Calculated properties

Formula; Symmetry; Functional; Result
Al8 Ba3 La1; R3m; r²SCAN; "unscreened Drude ħω_p 4.09 eV; smallest principal value of unscreened ħω_p 3.81 eV; lowest bulk plasmon energy 11.50 eV; −ε1/ε2 at 633 nm 0.33; percentage of solar radiation absorbed by an opaque slab 36 %; daylight transmittance of a 10 nm film 22 %"
Nb14 Pt1 Ta1; Cmmm; r²SCAN; "unscreened Drude ħω_p 5.69 eV; smallest principal value of unscreened ħω_p 4.97 eV; lowest bulk plasmon energy 11.17 eV; −ε1/ε2 at 633 nm 0.41; percentage of solar radiation absorbed by an opaque slab 30 %; daylight transmittance of a 10 nm film 20 %"
As2 Au2 La1; I4/mmm; r²SCAN; "unscreened Drude ħω_p 4.65 eV; smallest principal value of unscreened ħω_p 2.97 eV; lowest bulk plasmon energy 12.85 eV; percentage of solar radiation absorbed by an opaque slab 46 %; daylight transmittance of a 10 nm film 24 %; width of the hyperbolic frequency range 0.18 eV"
Pd1 Sn6 Sr2; Amm2; r²SCAN; "unscreened Drude ħω_p 4.56 eV; smallest principal value of unscreened ħω_p 1.76 eV; lowest bulk plasmon energy 12.38 eV; −ε1/ε2 at 633 nm 0.15; percentage of solar radiation absorbed by an opaque slab 38 %; daylight transmittance of a 10 nm film 30 %"
C3 Nb2 Ta2; C2/m; r²SCAN; "unscreened Drude ħω_p 4.41 eV; smallest principal value of unscreened ħω_p 3.91 eV; lowest bulk plasmon energy 23.00 eV; percentage of solar radiation absorbed by an opaque slab 44 %; daylight transmittance of a 10 nm film 22 %; width of the hyperbolic frequency range 0.00 eV"
Ba2Sr2Mg3; R-3m; r²SCAN; "unscreened Drude ħω_p 2.25 eV; smallest principal value of unscreened ħω_p 2.12 eV; lowest bulk plasmon energy 7.54 eV; −ε1/ε2 at 633 nm 0.45; percentage of solar radiation absorbed by an opaque slab 39 %; daylight transmittance of a 10 nm film 46 %"
Au1 Zn3; Pmmn; r²SCAN; "unscreened Drude ħω_p 8.08 eV; smallest principal value of unscreened ħω_p 7.58 eV; lowest bulk plasmon energy 12.29 eV; −ε1/ε2 at 633 nm 0.27; percentage of solar radiation absorbed by an opaque slab 25 %; daylight transmittance of a 10 nm film 15 %"
Al1 Ga1 Pd6; P4/mmm; r²SCAN; "unscreened Drude ħω_p 4.91 eV; smallest principal value of unscreened ħω_p 4.73 eV; −ε1/ε2 at 633 nm 0.04; percentage of solar radiation absorbed by an opaque slab 38 %; daylight transmittance of a 10 nm film 14 %; width of the hyperbolic frequency range 0.00 eV"
B1 Mn1 Ti1; P-62m; r²SCAN; "unscreened Drude ħω_p 3.71 eV; smallest principal value of unscreened ħω_p 1.72 eV; lowest bulk plasmon energy 20.88 eV; percentage of solar radiation absorbed by an opaque slab 43 %; daylight transmittance of a 10 nm film 24 %; width of the hyperbolic frequency range 0.00 eV"
Ge1 Hf2 Pt9; P4/mmm; r²SCAN; "unscreened Drude ħω_p 1.80 eV; smallest principal value of unscreened ħω_p 1.47 eV; lowest bulk plasmon energy 23.52 eV; percentage of solar radiation absorbed by an opaque slab 43 %; daylight transmittance of a 10 nm film 13 %; width of the hyperbolic frequency range 0.00 eV"
As1 Hf2 Ni9; P4/mmm; r²SCAN; "unscreened Drude ħω_p 1.94 eV; smallest principal value of unscreened ħω_p 1.02 eV; lowest bulk plasmon energy 17.51 eV; −ε1/ε2 at 633 nm 0.03; percentage of solar radiation absorbed by an opaque slab 41 %; daylight transmittance of a 10 nm film 18 %"
Al8 Mg1 Y3; P3m1; r²SCAN; "unscreened Drude ħω_p 3.55 eV; smallest principal value of unscreened ħω_p 3.26 eV; lowest bulk plasmon energy 14.43 eV; −ε1/ε2 at 633 nm 0.02; percentage of solar radiation absorbed by an opaque slab 36 %; daylight transmittance of a 10 nm film 14 %"
Ga1 Ta1 Y1; P4/nmm; r²SCAN; "unscreened Drude ħω_p 3.45 eV; smallest principal value of unscreened ħω_p 0.99 eV; lowest bulk plasmon energy 15.71 eV; −ε1/ε2 at 633 nm 0.13; percentage of solar radiation absorbed by an opaque slab 46 %; daylight transmittance of a 10 nm film 28 %"
Ga1 N2 P1 Ti4; P-6m2; r²SCAN; "unscreened Drude ħω_p 2.82 eV; lowest bulk plasmon energy 16.60 eV; percentage of solar radiation absorbed by an opaque slab 43 %; daylight transmittance of a 10 nm film 19 %; width of the hyperbolic frequency range 0.00 eV; mean ε2 over 800–2500 nm (interband only, no Drude term) 41"
F6 In1 Sn1; Fm-3m; r²SCAN; "unscreened Drude ħω_p 2.89 eV; lowest bulk plasmon energy 1.55 eV; threshold photon energy ħω_ib for interband absorption 1.59 eV; transparency bandwidth above the plasmon resonance 0.04 eV; percentage of solar radiation absorbed by an opaque slab 62 %; daylight transmittance of a 10 nm film 86 %"
Nb6 Sn6 Y1; Immm; r²SCAN; "unscreened Drude ħω_p 2.39 eV; smallest principal value of unscreened ħω_p 2.33 eV; lowest bulk plasmon energy 16.89 eV; percentage of solar radiation absorbed by an opaque slab 45 %; daylight transmittance of a 10 nm film 26 %; width of the hyperbolic frequency range 0.00 eV"
Au3 Ba1 Si1; R3m; r²SCAN; "unscreened Drude ħω_p 4.73 eV; smallest principal value of unscreened ħω_p 4.63 eV; lowest bulk plasmon energy 11.07 eV; −ε1/ε2 at 633 nm 0.45; percentage of solar radiation absorbed by an opaque slab 46 %; daylight transmittance of a 10 nm film 44 %"
Zr3Ni2PdZn3; P-62m; r²SCAN; "unscreened Drude ħω_p 3.68 eV; smallest principal value of unscreened ħω_p 3.05 eV; lowest bulk plasmon energy 14.19 eV; percentage of solar radiation absorbed by an opaque slab 42 %; daylight transmittance of a 10 nm film 18 %; width of the hyperbolic frequency range 0.00 eV"
Pd1 Pt4 Ta1; C2/m; r²SCAN; "unscreened Drude ħω_p 4.27 eV; smallest principal value of unscreened ħω_p 3.71 eV; percentage of solar radiation absorbed by an opaque slab 39 %; daylight transmittance of a 10 nm film 14 %; width of the hyperbolic frequency range 0.00 eV; mean ε2 over 800–2500 nm (interband only, no Drude term) 42"
In2 Mg3 Sn1; P4/mmm; r²SCAN; "unscreened Drude ħω_p 8.94 eV; smallest principal value of unscreened ħω_p 7.36 eV; lowest bulk plasmon energy 11.96 eV; −ε1/ε2 at 633 nm 0.50; percentage of solar radiation absorbed by an opaque slab 17 %; daylight transmittance of a 10 nm film 11 %"
Al7 Ba2 In1; P-4m2; r²SCAN; "unscreened Drude ħω_p 3.83 eV; smallest principal value of unscreened ħω_p 1.87 eV; lowest bulk plasmon energy 11.65 eV; percentage of solar radiation absorbed by an opaque slab 40 %; daylight transmittance of a 10 nm film 13 %; width of the hyperbolic frequency range 0.09 eV"
Au1 Ba3 Pt1; C2/m; r²SCAN; "unscreened Drude ħω_p 2.70 eV; smallest principal value of unscreened ħω_p 2.59 eV; lowest bulk plasmon energy 2.37 eV; transparency bandwidth above the plasmon resonance 0.00 eV; −ε1/ε2 at 633 nm 0.29; percentage of solar radiation absorbed by an opaque slab 51 %"
Ag1 Hf1 Y2; P4/mmm; r²SCAN; "unscreened Drude ħω_p 3.64 eV; smallest principal value of unscreened ħω_p 3.14 eV; lowest bulk plasmon energy 12.15 eV; −ε1/ε2 at 633 nm 0.44; percentage of solar radiation absorbed by an opaque slab 40 %; daylight transmittance of a 10 nm film 30 %"
Ga2 La1 Mg1 Zn2; P-3m1; r²SCAN; "unscreened Drude ħω_p 4.46 eV; smallest principal value of unscreened ħω_p 4.38 eV; lowest bulk plasmon energy 13.15 eV; percentage of solar radiation absorbed by an opaque slab 41 %; daylight transmittance of a 10 nm film 17 %; width of the hyperbolic frequency range 0.00 eV"
Co1 In2 La1; Cmcm; r²SCAN; "unscreened Drude ħω_p 3.07 eV; smallest principal value of unscreened ħω_p 2.82 eV; lowest bulk plasmon energy 12.10 eV; percentage of solar radiation absorbed by an opaque slab 48 %; daylight transmittance of a 10 nm film 20 %; width of the hyperbolic frequency range 0.05 eV"
Cu1 Ga2 La1; Cmmm; r²SCAN; "unscreened Drude ħω_p 4.61 eV; smallest principal value of unscreened ħω_p 3.73 eV; lowest bulk plasmon energy 13.14 eV; −ε1/ε2 at 633 nm 0.03; percentage of solar radiation absorbed by an opaque slab 43 %; daylight transmittance of a 10 nm film 29 %"
In1 Rh4 Te8; F-43m; r²SCAN+rVV10; "unscreened Drude ħω_p 1.49 eV; lowest bulk plasmon energy 17.49 eV; percentage of solar radiation absorbed by an opaque slab 55 %; daylight transmittance of a 10 nm film 30 %; mean ε2 over 800–2500 nm (interband only, no Drude term) 18"
Mg3Au2; P-3m1; r²SCAN; "unscreened Drude ħω_p 6.51 eV; smallest principal value of unscreened ħω_p 5.99 eV; lowest bulk plasmon energy 8.80 eV; −ε1/ε2 at 633 nm 0.24; percentage of solar radiation absorbed by an opaque slab 31 %; daylight transmittance of a 10 nm film 21 %"
Al1 Hf4 Pd1; I422; r²SCAN; "unscreened Drude ħω_p 2.61 eV; smallest principal value of unscreened ħω_p 2.06 eV; lowest bulk plasmon energy 7.20 eV; −ε1/ε2 at 633 nm 0.49; percentage of solar radiation absorbed by an opaque slab 37 %; daylight transmittance of a 10 nm film 29 %"
Ba2 Ge2 N1 Ni2; C2/m; r²SCAN; "unscreened Drude ħω_p 3.20 eV; smallest principal value of unscreened ħω_p 1.66 eV; lowest bulk plasmon energy 11.46 eV; percentage of solar radiation absorbed by an opaque slab 49 %; daylight transmittance of a 10 nm film 43 %; width of the hyperbolic frequency range 0.24 eV"
VCo6Ga; P4/mmm; r²SCAN; "unscreened Drude ħω_p 3.72 eV; smallest principal value of unscreened ħω_p 3.42 eV; lowest bulk plasmon energy 13.64 eV; −ε1/ε2 at 633 nm 0.16; percentage of solar radiation absorbed by an opaque slab 35 %; daylight transmittance of a 10 nm film 15 %"
Zr2CoRu; P4/mmm; r²SCAN; "unscreened Drude ħω_p 5.01 eV; smallest principal value of unscreened ħω_p 4.95 eV; lowest bulk plasmon energy 13.53 eV; percentage of solar radiation absorbed by an opaque slab 47 %; daylight transmittance of a 10 nm film 21 %; width of the hyperbolic frequency range 0.00 eV"